Calculated properties

With r2SCAN, we obtain for orthorhombic Sc4Bi3Se in Cmmm a bandwidth of hyperbolic dispersion of 0.00 eV, a CIELAB chroma C*ab of 2, a L* value of 71, a CIELAB a* of 0.00, a b* (yellowness/blueness) of -2 and a minimum plasma energy over polarizations of 3.11 eV.

With r2SCAN, we obtain for orthorhombic LiHfSnS4 in Imma a real permittivity ε′ at 633 nm of 8.9 and an absorptive part ε2 of the complex permittivity for 633 nm light of 4.5.

Calculations on a sulfur monovacancy in triclinic Bi3In4S10 in P-1 (Wyck. 2i, x/a = 0.37, y/b = 0.52, z/c = 0.9) with HSE06 (remark: further charges may be stable) yield an ε(+4/0) − Ev of 0.73 eV, an Ec − ε(+4/0) of 0.85 eV, an ε(0/-2) − Ev of 0.98 eV and an Ec − ε(0/-2) of 0.60 eV.

Calculations on orthorhombic K2SrCl4 in Pbam with r²SCAN+rVV10 yield an energy above hull (E_hull) of 18 meV atom⁻¹, an E_coh per atom of 3.85 eV atom⁻¹ and a mass per unit volume of 2.38 g cm⁻³.